DFT (r2SCAN) predicts that cubic Ba2SmRuO6 (Fm-3m, No. 225) (remark: 4f levels left out) has a calculated band gap of 1.0 eV. DFT (r2SCAN) predicts that monoclinic Ca2Cu2In (C2/c, No. 15) has a formation energy of -0.3 eV per atom. r2SCAN+rVV10 with HSE06 band edges gives arsenic replacing selenium (As_Se) in paraguanajuatite (bismuth selenide) (on the 6c site with fractional coordinates (0, 0, 0.21)) (remark: further charges may be stable) a transition level above valence band (+1/-1) of 0.04 eV and a transition level below conduction band (+1/-1) of 0.78 eV. r2SCAN+SOC predicts that a neutral vacancy on the bismuth sublattice (V_Bi) (site 3 of 3) in tetragonal Ba2CaPd3Bi4 (P-4m2, No. 115) (30-atom supercell, elemental reference states) (remark: doubtful: it includes the strain energy of another functional's geometry) has a formation energy of 2.0 eV.